Simulation summary

crystal & space group & method & result \\
\hline
C$_{16}$H$_{18}$Br$_{2}$N$_{2}$Zn & P2$_{1}$/m & HSE06 & theoretical least direct gap 2.70 eV; theoretical band gap with spin-orbit coupling 2.66 eV \\
Hf$_{3}$O$_{4}$H$_{4}$ & I4/mmm & r²SCAN & magnetic moment 0.00 μB per atom \\